Simulation summary

Sc6Cu5Zn (space group Cmmm) by DFT-r2SCAN -> energy above hull 3 meV/atom, cohesive energy 4.05 eV/atom, states at Fermi level 0.61 per eV per atom, unenhanced Sommerfeld coefficient 17.2 mJ/(mol K²), density 5.25 g/cm³
In3 La2 Zn1 (space group #69) by DFT-r2SCAN -> energy above hull 26 meV/atom, cohesive energy 3.36 eV/atom, states at Fermi level 0.62 per eV per atom, unenhanced Sommerfeld coefficient 8.70 mJ/(mol K²), density 6.98 g/cm³
Zr2Ni3Si (space group R-3m) by DFT-r2SCAN -> energy above hull 78 meV/atom, cohesive energy 5.61 eV/atom, states at Fermi level 0.86 per eV per atom, unenhanced Sommerfeld coefficient 12.12 mJ/(mol K²), density 7.69 g/cm³
Al2 Rh1 Sc6 (space group #189) by DFT-r2SCAN -> energy above hull 40 meV/atom, cohesive energy 4.55 eV/atom, states at Fermi level 0.76 per eV per atom, unenhanced Sommerfeld coefficient 16.11 mJ/(mol K²), density 3.67 g/cm³
Bi2 C1 Y4 (space group #139) by r²SCAN+rVV10 -> energy above hull 6 meV/atom, cohesive energy 5.15 eV/atom, states at Fermi level 0.75 per eV per atom, unenhanced Sommerfeld coefficient 12.46 mJ/(mol K²), density 7.07 g/cm³, formation energy with spin-orbit coupling -0.816 eV/atom
Ag1 Ca1 Pd1 Sr1 (space group #38) by DFT-r2SCAN -> energy above hull 22 meV/atom, cohesive energy 3.18 eV/atom, states at Fermi level 0.44 per eV per atom, unenhanced Sommerfeld coefficient 4.12 mJ/(mol K²), density 5.24 g/cm³
Sc2Au4Zn3 (space group C2/m) by DFT-r2SCAN -> energy above hull 53 meV/atom, cohesive energy 3.46 eV/atom, states at Fermi level 0.45 per eV per atom, unenhanced Sommerfeld coefficient 9.54 mJ/(mol K²), density 11.35 g/cm³, formation energy with spin-orbit coupling -0.567 eV/atom
Ir1 La4 Pt1 (space group #15) by DFT-r2SCAN -> energy above hull 45 meV/atom, cohesive energy 5.51 eV/atom, states at Fermi level 1.00 per eV per atom, unenhanced Sommerfeld coefficient 14.22 mJ/(mol K²), density 8.15 g/cm³, formation energy with spin-orbit coupling -0.738 eV/atom
Ag2 Ca1 Si2 (space group #139) by DFT-r2SCAN -> energy above hull 10 meV/atom, cohesive energy 3.73 eV/atom, states at Fermi level 0.26 per eV per atom, unenhanced Sommerfeld coefficient 3.10 mJ/(mol K²), density 5.43 g/cm³
Ga2 Te1 Y5 (space group #140) by DFT-r2SCAN -> energy above hull 41 meV/atom, cohesive energy 4.35 eV/atom, states at Fermi level 0.70 per eV per atom, unenhanced Sommerfeld coefficient 13.12 mJ/(mol K²), density 5.56 g/cm³, formation energy with spin-orbit coupling -0.776 eV/atom
Mg3PtIn (space group C2/m) by DFT-r2SCAN -> energy above hull 68 meV/atom, cohesive energy 3.10 eV/atom, states at Fermi level 0.23 per eV per atom, unenhanced Sommerfeld coefficient 2.75 mJ/(mol K²), density 6.23 g/cm³, formation energy with spin-orbit coupling -0.449 eV/atom
CaLa3S4 (space group Pm-3m) by r²SCAN+rVV10 -> energy above hull 38 meV/atom, cohesive energy 5.83 eV/atom, states at Fermi level 0.42 per eV per atom, unenhanced Sommerfeld coefficient 8.00 mJ/(mol K²), density 4.90 g/cm³
PrNi2Sb2 (space group I4/mmm) by DFT-r2SCAN (remark: 4f levels left out) -> energy above hull 40 meV/atom, states at Fermi level 0.36 per eV per atom, unenhanced Sommerfeld coefficient 4.20 mJ/(mol K²), density 8.23 g/cm³, formation energy with spin-orbit coupling -0.643 eV/atom
In2 Pt3 Sr1 (space group #191) by DFT-r2SCAN -> energy above hull 24 meV/atom, cohesive energy 4.70 eV/atom, states at Fermi level 0.27 per eV per atom, unenhanced Sommerfeld coefficient 3.84 mJ/(mol K²), density 11.93 g/cm³, formation energy with spin-orbit coupling -0.727 eV/atom
Ga2 La1 Rh1 (space group #65) by DFT-r2SCAN -> energy above hull 41 meV/atom, cohesive energy 4.59 eV/atom, states at Fermi level 0.68 per eV per atom, unenhanced Sommerfeld coefficient 6.40 mJ/(mol K²), density 7.60 g/cm³
B1 Zr2 (space group #12) by DFT-r2SCAN -> energy above hull 59 meV/atom, cohesive energy 6.33 eV/atom, states at Fermi level 0.59 per eV per atom, unenhanced Sommerfeld coefficient 4.14 mJ/(mol K²), density 6.31 g/cm³
Ag2 Br9 Cs3 Mn1 (space group #164) by r²SCAN+U+rVV10 -> energy above hull 16 meV/atom, states at Fermi level 0.27 per eV per atom, unenhanced Sommerfeld coefficient 9.6 mJ/(mol K²), density 4.97 g/cm³
As1 Ge3 La2 Pt4 (space group #115) by DFT-r2SCAN -> energy above hull 36 meV/atom, cohesive energy 5.53 eV/atom, states at Fermi level 0.61 per eV per atom, unenhanced Sommerfeld coefficient 14.3 mJ/(mol K²), density 11.45 g/cm³, formation energy with spin-orbit coupling -1.006 eV/atom
Ba2 Ca6 Sr3 (space group #71) by DFT-r2SCAN -> energy above hull 63 meV/atom, cohesive energy 1.94 eV/atom, states at Fermi level 0.91 per eV per atom, unenhanced Sommerfeld coefficient 23.4 mJ/(mol K²), density 2.28 g/cm³
Br1 I4 Pd1 (space group #38) by r²SCAN+rVV10 -> energy above hull 79 meV/atom, cohesive energy 2.05 eV/atom, states at Fermi level 0.68 per eV per atom, unenhanced Sommerfeld coefficient 9.66 mJ/(mol K²), density 5.69 g/cm³, formation energy with spin-orbit coupling -0.102 eV/atom
Th2Zn17-type Sm2Fe15Al2 by DFT-r2SCAN -> energy above hull 82 meV/atom, states at Fermi level 0.68 per eV per atom, unenhanced Sommerfeld coefficient 30.2 mJ/(mol K²), density 7.33 g/cm³, net moment without 4f moments 36.91 μB per formula unit
Gd1 Ge1 Sn1 (space group #63) by DFT-r2SCAN -> energy above hull 0.0 meV/atom, cohesive energy 4.37 eV/atom, states at Fermi level 0.42 per eV per atom, unenhanced Sommerfeld coefficient 2.97 mJ/(mol K²), density 7.90 g/cm³, formation energy with spin-orbit coupling -0.655 eV/atom
Ir3 La2 Ni1 Sb4 (space group #115) by DFT-r2SCAN -> energy above hull 26 meV/atom, cohesive energy 5.15 eV/atom, states at Fermi level 0.64 per eV per atom, unenhanced Sommerfeld coefficient 15.2 mJ/(mol K²), density 10.71 g/cm³, formation energy with spin-orbit coupling -0.734 eV/atom
Cu2HgGeTe3S (space group Cm) by r²SCAN+rVV10 -> energy above hull 36 meV/atom, cohesive energy 3.12 eV/atom, states at Fermi level 0.016 per eV per atom, unenhanced Sommerfeld coefficient 0.32 mJ/(mol K²), density 6.54 g/cm³, formation energy with spin-orbit coupling -0.167 eV/atom